Simulation summary

We ran r²SCAN on Ni3As in Cmcm and found that its mean Bader charge (Ni) is 0.08 e and its mean Bader charge (As) is -0.25 e.